First-principles data

crystal; symmetry; method; result
Cs2Ni3HfF12; No. 166; PBE+U; "cell volume V (hexagonal axes) 916.4 Å³; number of formula units Z 3"
WAl3; P4/mmm; DFT (PBEsol); cell volume V (4 atoms) 62.27 Å³
La4Se3O; No. 221; DFT (PBEsol); "cell volume V 201.1 Å³; number of atoms in the cell 8; volume per atom 25.14 Å³"
InGa2SbAs2; No. 156; MACE-MPA-0 (machine-learned potential); cell volume V (Z = 1) 166.2 Å³
Cu4HfTe4; No. 121; r2SCAN+rVV10; "cell volume V 435.8 Å³; number of atoms in the cell 18; volume per atom 24.21 Å³"
pyrochlore Lu2Zr2O7; No. 227; DFT (PBE); "cell volume V 1131 Å³; number of formula units Z 8; volume per atom 12.86 Å³"
GeSi2; No. 74; MACE-MPA-0 (machine-learned potential); cell volume V (Z = 4) 255.5 Å³
GeSc2S2Te2; No. 44; DFT (PBE); cell volume V (14 atoms) 352.8 Å³
Cu2AuO3; No. 10; r2SCAN meta-GGA; "cell volume V 145.1 Å³; number of atoms in the cell 12; volume per atom 12.09 Å³"
TaVO5; No. 129; DFT (PBE); "cell volume V (14 atoms) 189.3 Å³; volume per atom 13.52 Å³"
LaI4; P-1; r2SCAN+rVV10; cell volume V (Z = 2) 429.1 Å³
Mg14FeVO16; No. 47; r2SCAN+U; "cell volume V (Z = 1) 301.4 Å³; volume per atom 9.420 Å³"
In2AlP2As; No. 8; r2SCAN meta-GGA; "cell volume V (12 atoms) 295.3 Å³; volume per atom 24.61 Å³"
NaFeNbO4; No. 8; r2SCAN+U; "cell volume V (Z = 2) 193.2 Å³; volume per atom 13.80 Å³"
Ba2SrNi2O5; No. 71; PBE+U; "cell volume V 322.0 Å³; number of atoms in the cell 20"
RuNi3SiGe; No. 6; DFT (PBEsol); "cell volume V 141.4 Å³; number of formula units Z 2; volume per atom 11.78 Å³"
SrFeCu9P4; No. 12; DFT (PBE); "cell volume V (Z = 4) 841.8 Å³; volume per atom 14.03 Å³"
Mg5S4Te; No. 119; SevenNet-l3i5+D3(BJ) (machine-learned potential); "cell volume V 483.0 Å³; number of formula units Z 2"
GeZn2O3; No. 156; r2SCAN meta-GGA; cell volume V (12 atoms) 162.4 Å³
Fe3RhB2; No. 42; r2SCAN meta-GGA; "cell volume V 235.2 Å³; number of atoms in the cell 24"
VPO4·H2O; No. 15; r2SCAN+U; "cell volume V 350.3 Å³; number of formula units Z 4"
Na2YBiSb; P4/nmm; PET-OMat-S (machine-learned potential); "cell volume V (10 atoms) 299.1 Å³; volume per atom 29.91 Å³"
ZrRhPdAu; No. 47; r2SCAN+SOC; "cell volume V 64.97 Å³; number of formula units Z 1"
Sr2IrAuC; No. 123; r2SCAN meta-GGA; cell volume V (Z = 1) 115.5 Å³
Ta8Sn; No. 139; r2SCAN meta-GGA; "cell volume V 331.8 Å³; number of formula units Z 2; volume per atom 18.43 Å³"
B2 TaMo; -; r2SCAN meta-GGA; "cell volume V 33.26 Å³; number of atoms in the cell 2; volume per atom 16.63 Å³"
chromium diboride (CrB2); No. 166; DFT (PBEsol); cell volume V (hexagonal axes, Z = 6) 138.0 Å³
CaHfV2O8; No. 82; r2SCAN meta-GGA; "cell volume V 1337 Å³; number of atoms in the cell 120"
Ti6VGa5; No. 10; r2SCAN meta-GGA; "cell volume V 187.6 Å³; number of atoms in the cell 12"
AlN; F-43m; DFT (PBE); "cell volume V 85.56 Å³; number of formula units Z 4"
CdZrIrNi; F-43m; HSE06 hybrid DFT; "cell volume V 260.3 Å³; number of formula units Z 4"
KCP; No. 9; DFT (PBEsol); "cell volume V 366.9 Å³; number of atoms in the cell 12"